We ran r2SCAN on Ga$_4$MnZnS$_8$ [P$\bar{4}$] (600 K) and found that its lattice thermal conductivity (a) is 4.7 W/(m K), its lattice thermal conductivity (b) is 4.7 W/(m K) and its lattice thermal conductivity (c) is 6.4 W/(m K).